| formula | theory | remark | result |
|---|---|---|---|
| Ti3Ge (101)/NiSb2 (010) junction | r2SCAN+rVV10 | - | work of separation W_sep 2.60 J m-2; shortest distance across the interface 2.48 angstrom; Φ(Ti3Ge) − Φ(NiSb2) -0.96 eV |
| MgF2 (100)/Ba2SnO4 (001) junction | r2SCAN+rVV10 | - | work of separation W_sep 0.419 J m-2; shortest distance across the interface 2.02 angstrom; interface dipole potential 2.27 eV |
| SrN2O6 (100)/MoO3 (100) junction | r2SCAN+rVV10 | - | work of separation W_sep 0.21 J m-2; shortest distance across the interface 2.57 angstrom; interface dipole potential 0.65 eV |
| MoO3 (100)/RuAl2 (001) junction | r2SCAN+rVV10 | - | work of separation W_sep 1.17 J m-2; shortest distance across the interface 1.80 angstrom; interface dipole potential 1.86 eV |
| I4/m Ti4O5(001) on Pm-3m LiTl(100) | r2SCAN+rVV10 | - | work of separation W_sep 1.31 J m-2; shortest distance across the interface 1.90 angstrom; Φ(Ti4O5) − Φ(LiTl) -0.44 eV |
| Cmcm CaAg(001) on P63/m Si3N4(10-10) | r2SCAN+rVV10 | this method failed a lab check: work of separation | work of separation W_sep 2.36 J m-2 |
| La2BiO2 (101)/AgYTe2 (101) junction | r2SCAN+rVV10 | this method failed a lab check: work of separation | work of separation W_sep 1.11 J m-2 |
| Hf2S (0001)/WC (10-10) junction | r2SCAN+rVV10 | - | work of separation W_sep 5.55 J m-2; shortest distance across the interface 2.12 angstrom; Φ(Hf2S) − Φ(WC) -1.01 eV |
| P-3m1 ZrTe2(0001) on P4/mmm FePt(101) | r2SCAN+rVV10 | - | work of separation W_sep 1.07 J m-2; shortest distance across the interface 2.62 angstrom; Φ(ZrTe2) − Φ(FePt) 0.287 eV |
| YGe (001)/AgCl (100) junction | r2SCAN+rVV10 | this method failed a lab check: work of separation | work of separation W_sep 1.70 J m-2 |
| Fm-3m PbS(110) on Pm-3m BaSnO3(110), fit 2 | r2SCAN+rVV10 | - | work of separation W_sep 1.04 J m-2; shortest distance across the interface 2.73 angstrom; interface dipole potential 0.312 eV |
| HfS3 (001)/CdTe (110) junction | r2SCAN+rVV10 | - | work of separation W_sep 0.20 J m-2; shortest distance across the interface 3.72 angstrom; interface dipole potential -0.09 eV |
| NiAl (110)/YPd3 (110) junction | r2SCAN+rVV10 | - | work of separation W_sep 3.65 J m-2; shortest distance across the interface 2.43 angstrom; Φ(NiAl) − Φ(YPd3) 0.467 eV |
| ε-GaSe (0001)/CaF2 (111) junction | r2SCAN+rVV10 | - | work of separation W_sep 0.32 J m-2; shortest distance across the interface 3.34 angstrom; interface dipole potential -0.27 eV |
| Mo (110)/baddeleyite-structured ZrO2 (−111) interface | r2SCAN+rVV10 | this method failed a lab check: a work of adhesion's change between two substrates | work of separation W_sep 1.81 J m-2; effective work of adhesion min(W_sep, 2γ_metal) 1.81 J m-2; equilibrium wetting angle θeq 117 ° |
| CoGa3 (100)/Ni3P (110) junction | r2SCAN+rVV10 | - | work of separation W_sep 2.60 J m-2; shortest distance across the interface 2.31 angstrom; Φ(CoGa3) − Φ(Ni3P) -0.54 eV |
| tetragonal YSi2 (001)/Pt (100) junction | r2SCAN+rVV10 | - | work of separation W_sep 5.93 J m-2; shortest distance across the interface 2.35 angstrom; Φ(YSi2) − Φ(Pt) -1.32 eV |
| Au (111)/Na2Se (111) junction | r2SCAN+rVV10 | this method failed a lab check: work of separation | work of separation W_sep 0.595 J m-2 |
| TiAl(101) on ZrO2(210) (polar orthorhombic hafnia structure) | r2SCAN+rVV10 | this method failed a lab check: a work of adhesion's change between two substrates | work of separation W_sep 1.94 J m-2; effective work of adhesion min(W_sep, 2γ_metal) 1.94 J m-2; equilibrium wetting angle θeq 93 ° |
| Cc Cu2GeSe3(010) on Pm-3m SrTiO3(110) | r2SCAN+rVV10 | - | work of separation W_sep 1.06 J m-2; shortest distance across the interface 1.83 angstrom; interface dipole potential 1.03 eV |
| cubic CdS (100)/MgSe (100) junction | r2SCAN+rVV10 | - | work of separation W_sep 0.41 J m-2; shortest distance across the interface 2.72 angstrom; interface dipole potential 0.38 eV |
| LaCu2 (10-11)/ZnSe (110) junction | r2SCAN+rVV10 | this method failed a lab check: work of separation | work of separation W_sep 1.55 J m-2 |
| Si (110)/cubic LaAlO3 (110) junction, fit 2 | r2SCAN+rVV10 | - | work of separation W_sep 1.70 J m-2; shortest distance across the interface 1.70 angstrom; interface dipole potential 2.29 eV |
| I-42d AgGaS2(103) on I-42d CuInSe2(103) | r2SCAN+rVV10 | - | ideal work of separation 1.45 J m-2; minimum film–substrate interatomic distance 2.30 angstrom; interface dipole energy 0.68 eV |